| compound | symmetry | theory | result |
|---|---|---|---|
| alpha-elemental tin | Fd-3m | DFT (PBEsol) | unit cell volume 279.9 Å³; number of atoms in the cell 8 |
| Cd15Hg16O32Sr | C2/m | r2SCANh | conventional cell volume 2086 Å³; number of formula units Z 2 |
| CsTa3Te3 | P63/m | r2SCAN+rVV10 | unit cell volume (Z = 2) 431.2 Å³ |
| Hf3N4Sc | Pm-3m | OFR2 | unit-cell volume (Z = 1) 90.56 Å³ |
| BaCu4O4Sr | I-4m2 | DFT (PBEsol) | cell volume 305.0 Å³; number of formula units Z 2 |
| C4Ti3W | I4/mmm | DFT (r2SCAN) | unit cell volume 161.6 Å³; number of formula units Z 2 |
| antiperovskite Co3InN | - | DFT (PBEsol) | volume of the unit cell (5 atoms) 54.48 Å³ |
| SrCuSCl | P4/nmm | DFT (r2SCAN) | unit cell volume (Z = 2) 168.5 Å³ |
| GeBi2Se2Te2 | Imm2 | PET-OMat-S (machine-learned potential) | unit cell volume (14 atoms) 454.5 Å³ |
| HfN2Sc2 | R-3m | DFT (LDA) | conventional cell volume (hexagonal axes) 202.9 Å³; number of atoms in the cell 15; volume per atom 13.53 Å³ |
| AgSSb | Pnma | DFT (r2SCAN) | unit cell volume 325.9 Å³; number of formula units Z 4 |
| rodolicoite (ferric orthophosphate) | - | DFT (r2SCAN) | unit cell volume 249.3 Å³; number of formula units Z 3 |